trigonal Mn2Rh3Ge [P-3m1, trigonal] by DFT (r2SCAN) → site moments (Mn) 3.87 μB, site moments (Ge) -0.04 μB
monoclinic Fe4Pd5Pt2 [C2/m, monoclinic] by DFT (r2SCAN) → site moments (Pt) 0.43 μB
monoclinic Na3Li2RuO6 [C2/m, monoclinic] by DFT (r2SCAN) → site moments (Ru) 0.57 μB
Ti3SCl7 [P3] by r2SCAN+U+rVV10 → site moments (Ti) 0.81 μB
tetragonal Mg2VNi9 [P4/mmm, tetragonal] by DFT (r2SCAN) → site moments (V) -0.24 μB
monoclinic Cs3NpBr6 [P2_1/c, monoclinic] by r2SCAN+U → site moments (Np) 3.78 μB
orthorhombic triiron boride (Fe3B) [Cmcm, orthorhombic] by DFT (r2SCAN) → site moments (B) -0.21 μB
trigonal dichromium tritelluride (Cr2Te3) [P-31c, trigonal] by DFT (r2SCAN) → site moments (Te) -0.21 μB
trigonal RhNpRuO6 [P-31c, trigonal] by r2SCAN+U → site moments (Rh) -0.03 μB, site moments (Np) 1.22 μB, site moments (Ru) -0.71 μB, site moments (O) -0.08 μB
monoclinic Sc8CoPt2 [C2/m, monoclinic] by DFT (r2SCAN) → site moments (Co) -1.16 μB
triclinic RbCeSn2Br8 [P-1, triclinic] by r2SCAN+U → site moments (Ce) 1.01 μB
tetragonal Cu4CrSe4 [I-42m, tetragonal] by DFT (r2SCAN) → site moments (Cr) 2.78 μB, site moments (Se) -0.10 μB
rhombohedral AgNb3VS8 [R3m, rhombohedral] by r2SCAN+rVV10 → site moments (V) 1.02 μB
monoclinic CsCeCr2O8 [C2/m, monoclinic] by r2SCAN+U → site moments (Ce) 0.95 μB
rhombohedral MgNiTi(PO4)3 [R3c, rhombohedral] by r2SCAN+U → site moments (Ni) 1.36 μB
trigonal LiV2Br6 [P-31m, trigonal] by r2SCAN+U+rVV10 → site moments (V) 2.26 μB, site moments (Br) -0.03 μB
monoclinic Cs2UNp2Te6 [C2/m, monoclinic] by r2SCAN+rVV10 → site moments (U) 2.30 μB, site moments (Np) 3.78 μB
rhombohedral RbNpS2 [R-3m, rhombohedral] by r2SCAN+rVV10 → site moments (Np) 3.68 μB, site moments (S) -0.03 μB
double perovskite LiLa2MoO6 by r2SCAN+U → site moments (Mo) 0.51 μB
τ-Nb2Co21B6 by DFT (r2SCAN) → site moments (Nb) -0.24 μB, site moments (B) -0.08 μB
tetragonal SrPaMo2O8 [I-4, tetragonal] by r2SCAN+U → site moments (Pa) 0.19 μB
monoclinic nickel ultraphosphate (NiP4O11) [P2_1/c, monoclinic] by r2SCAN+U → site moments (Ni) 1.75 μB
monoclinic NaYbFeO3 [C2/m, monoclinic] by r2SCAN+U → site moments (Fe) 3.47 μB
orthorhombic Li2CuZnF8 [Cmmm, orthorhombic] by DFT (r2SCAN) → site moments (Cu) 1.03 μB, site moments (Zn) 0.19 μB
monoclinic CaEu(CN2)Cl2 [Cm, monoclinic] by DFT (r2SCAN) → site moments (Eu) 6.77 μB
cubic RbLi4Ag3Cl12 [Im-3, cubic] by DFT (r2SCAN) → site moments (Ag) 0.25 μB, site moments (Cl) 0.09 μB
monoclinic K3AgU2S6 [C2/m, monoclinic] by r2SCAN+rVV10 → site moments (U) 1.93 μB
rhombohedral Sr3CaRhO6 [R-3c, rhombohedral] by DFT (r2SCAN) → site moments (Rh) 0.53 μB
Ag5MnCl12 [C2/m] by r2SCAN+rVV10 → site moments (Mn) -2.98 μB
triclinic C26H28Cl2CuN4O8 [P-1, triclinic] by r2SCAN+rVV10 → site moments (Cu) 0.62 μB, site moments (Cl) 0.08 μB
trigonal Ca2NiMnO6 [P312, trigonal] by r2SCAN+U → site moments (Ni) 0.03 μB, site moments (Mn) 2.57 μB
rhombohedral Cm6ZrO12 [R-3, rhombohedral] by DFT (r2SCAN) → site moments (Cm) 6.13 μB